With GGA-PBE, we obtain for Hf2Nb3 (Fmmm) (-0.75% biaxial strain in the (100) plane) a d_max from Nb to its first coordination shell of 3.449 Å and an εzz (z normal to the (100) plane) of 1.124 %.
With rev-vdW-DF2, we obtain for molybdenum disulphide (Pa3̄) (P = 1.5 GPa) a lattice parameter along the a axis of 5.896 Å, a ρ_calc of 5.186 g/cm³ and an average nearest-neighbour interatomic distance of 2.426 Å. Measurements on MoS2 (hexagonal, P63/mmc) at ambient pressure find a density of 5060 kg/m³, or 5.06 g/cm³ (298 K).
Calculations on V4C2N (R-3m) with r²SCAN yield a ρ_calc of 5.93 g/cm³, an E_hull (compound itself excluded from the hull) of 78 meV atom⁻¹, a crystal binding energy relative to isolated atoms of 6.30 eV per atom and a D(EF) of 0.44 per eV per atom.
Calculations on nickel chromite (Imma) with r²SCAN+U (remark: the magnetic order is undecided) yield a magnetisation μ0M of 0.00 T and an E(lowest non-FM order) − E(FM) of -50 meV per magnetic atom. Experiment gives NiCr2O4 (spinel, Fd-3m) a saturation moment per atom of 0.0471 μB (4 K).
Calculations on Mg₃NF₃ (Pm3̄m) with r²SCAN yield a magnetization M of 0.0 μB/atom.
Calculations on strontium tellurite (R3c) with r²SCAN yield a high-frequency dielectric constant ε∞ of 3.68, a lowest zone-centre optical mode frequency of 90 1/cm, a maximum phonon frequency ω_max at Γ (with NAC) of 737 1/cm and an average frequency of the IR-active modes of 150 1/cm.
With GFN1-xTB (tight binding), we obtain for rock-salt titanium carbide (+1.6% biaxial strain parallel to (110)) a strain energy per atom of 7.703 meV atom⁻¹ and a direction-averaged in-plane stress σip (positive for tension) of 7.477 GPa.
With r²SCAN, we obtain for LiSnSb (F-43m) a transparency bandwidth above the lowest plasmon energy of 0.00 eV, a width of the spectral range with hyperbolic behavior of 0.00 eV, a C* value in CIELAB colour space of 1, a L* of 96, an a* (+ red, − green) of 0.00 and a b* (yellowness/blueness) of 1.